First-principles data

compound & space group & theory & interband ε2 (3 eV) & interband ε2 (5 eV) \\
\hline
AgSF & P-1, No. 2 & DFT-r2SCAN & 2.2 & 2.3 \\